Simulation summary

With r2SCAN+rVV10, we obtain for cubic LaY3Se4 (Pm-3m) an interband ε2 at 0.5 eV of 6.3, an interband ε2 at 0.75 eV of 2.8, an interband ε2 at 1 eV of 2.4, an interband ε2 at 1.25 eV of 2.2, an interband ε2 at 1.5 eV of 2.0 and an interband ε2 at 2 eV of 2.0.

With r2SCAN meta-GGA, we obtain for hexagonal MnRuGe (P-62m) an interband ε2 at 0.5 eV of 15, an interband ε2 at 0.75 eV of 14, an interband ε2 at 1 eV of 13, an interband ε2 at 1.25 eV of 17, an interband ε2 at 1.5 eV of 19 and an interband ε2 at 2 eV of 21.

With r2SCAN meta-GGA, we obtain for SrNiGe3 (I4mm) an interband ε2 at 3 eV of 18 and an interband ε2 at 5 eV of 9.1.

With r2SCAN meta-GGA, we obtain for tetragonal HfTa2Ga2 (P4/mbm) an interband ε2 at 0.5 eV of 32, an interband ε2 at 0.75 eV of 26, an interband ε2 at 1 eV of 22, an interband ε2 at 1.25 eV of 21, an interband ε2 at 1.5 eV of 20 and an interband ε2 at 2 eV of 15.